| formula | space group | functional | remark | result |
|---|---|---|---|---|
| MnCrNbO<sub>6</sub> | P4<sub>2</sub>nm | DFT-HSE06 | - | maximum absolute local magnetic moment on Mn (atomic-sphere integration) 2.64 μB; maximum absolute local magnetic moment on Cr (atomic-sphere integration) 2.40 μB |
| C<sub>2</sub>H<sub>4</sub>CuN<sub>8</sub>O<sub>2</sub> | P-1 | DFT-HSE06 | - | maximum absolute local magnetic moment on Cu (atomic-sphere integration) 0.78 μB |
| BaSm<sub>2</sub>CuO<sub>5</sub> | Pnma | DFT-HSE06 | 4f moments left out | maximum absolute local magnetic moment on Cu (atomic-sphere integration) 0.71 μB |
| TiTaV2O6 | P1 | DFT-HSE06 | - | maximum absolute local magnetic moment on V (atomic-sphere integration) 2.12 μB; maximum absolute local magnetic moment on Ti (atomic-sphere integration) 0.67 μB |
| Sr<sub>4</sub>Cu<sub>6</sub>F<sub>19</sub> | I23 | DFT-HSE06 | - | maximum absolute local magnetic moment on Cu (atomic-sphere integration) 0.70 μB |
| Li<sub>2</sub>MgCrF<sub>6</sub> | P1 | DFT-HSE06 | - | maximum absolute local magnetic moment on Cr (atomic-sphere integration) 3.13 μB |
| BaMn(PO<sub>4</sub>)ClF | P2<sub>1</sub>/c | DFT-HSE06 | - | maximum absolute local magnetic moment on Mn (atomic-sphere integration) 3.32 μB |
| Fr<sub>2</sub>WF<sub>6</sub> | I4/mmm | DFT-HSE06 | - | maximum absolute local magnetic moment on W (atomic-sphere integration) 0.92 μB |